Simulation summary

[r²SCAN+rVV10] hexagonal Te₂Se (P6₃mc, No. 186), at 300 K: lattice thermal conductivity = 1.9 W/(m·K), phonon thermal conductivity of the isotopically pure crystal = 1.9 W/(m·K), phonon thermal conductivity for a grain size of 100 nm = 1.5 W/(m·K), lattice component of thermal diffusivity = 1.4 mm²/s, constant-volume volumetric heat capacity ρc_v = 1.33 MJ/(m³ K), heat-capacity-weighted anharmonic phonon linewidth as a percentage of frequency = 5.9
[r²SCAN] SrAcAl3O7 (Cmm2), at 300 K: κL,a = 3.6 W/(m·K), lattice thermal conductivity along the b axis = 4.3 W/(m·K), κ_lat (c axis) = 3.6 W/(m·K)
[r²SCAN+rVV10] RbSm2CuSe4 (Cmcm), at 300 K: κL,a = 2.9 W/(m·K), lattice thermal conductivity along the b axis = 1.6 W/(m·K), κ_lat (c axis) = 1.6 W/(m·K)
[r²SCAN] Ba6SrZr(BO3)6 (R-3), at 600 K: lattice thermal conductivity = 0.95 W/(m·K), phonon thermal conductivity of the isotopically pure crystal = 0.96 W/(m·K), phonon thermal conductivity for a grain size of 100 nm = 0.88 W/(m·K), lattice component of thermal diffusivity = 0.39 mm²/s, constant-volume volumetric heat capacity ρc_v = 2.47 MJ/(m³ K), heat-capacity-weighted anharmonic phonon linewidth as a percentage of frequency = 6.6